DFT results

La3N2I3 (Cmcm) by r2SCAN+rVV10 => field gradient Vzz (N) -0.83 ×10²¹ V/m², field gradient's asymmetry (N) 0.56, quadrupole coupling size (N) 0.410 MHz, highest NQR line (N) 0.365 MHz
Na2PtO3 (Fddd), at T = 300 K by r2SCAN => median free path (heat carriers) 69 nm, median speed (heat carriers) 2.8 km/s, median lifetime (heat carriers) 23 ps
KF3 (P2_12_12_1) by r2SCAN => energy above hull 8 meV/atom, cohesive energy 2.43 eV/atom, density 2.52 g/cm³
Zr3Ti2Ag (P4/mmm) by r2SCAN+SOC => volume 20.2 Å³ per atom
Li5Cu(PO4)(P2O7) (P-1) by r2SCAN+U => magnetisation 0.053 T
CsB3O5 (P212121) by r2SCAN => distance to the next valence band 0.00 eV
Nb14MoRu (Cmmm) by r2SCAN => resistivity times mean free path along worst axis 10.0 ×10⁻¹⁶ Ω m²
barium yttrium oxide (Pnma), V_Y, multiplicity 4, Wyckoff letter c, fractional position 0.07, 0.25, 0.39 by r2SCAN with HSE06 band edges (remark: further charges may be stable) => unpaired electrons (charge +1) 0.00, unpaired electrons (charge -2) 1, unpaired electrons (charge -3) 0.00
LN (R3m) by r2SCAN+D3(BJ)-ATM => formation energy -2.70 eV per atom; vs lab value: LiNbO3 (R3c): formation enthalpy -1338 kJ/mol
MgV3O(PO4)3 (P2_1) by HSE06 => theoretical least direct gap 2.34 eV
Mg8Ga3 (P-1) by r2SCAN => formation energy -0.13 eV per atom
BaYBi (I4/mmm) by WC => density of states within about 0.2 eV of the Fermi level 1.351 states/eV per atom
LaBiZnFeO6 (Pc) by r2SCAN+U => quadrupole coupling size (Bi) 136 MHz, highest NQR line (Bi) 20.8 MHz, field gradient Vzz (Zn) 11.4 ×10²¹ V/m², field gradient's asymmetry (Zn) 0.57, quadrupole coupling size (Zn) 33.7 MHz, highest NQR line (Zn) 9.57 MHz
CsIn4Br5 (I4/mmm) by r2SCAN+rVV10 => mean Bader charge (Cs) 0.82 e, mean Bader charge (In) 0.72 e, mean Bader charge (Br) -0.74 e
La2Au2S5O (P1) by r2SCAN (remark: doubtful) => static dielectric constant 17.3
SrZn2GaSi (Imm2) by r2SCAN => elastic constant (C11) 113 GPa, elastic constant (C12) 38.3 GPa, elastic constant (C13) 37.6 GPa, elastic constant (C22) 109 GPa, elastic constant (C23) 33.8 GPa, elastic constant (C33) 135 GPa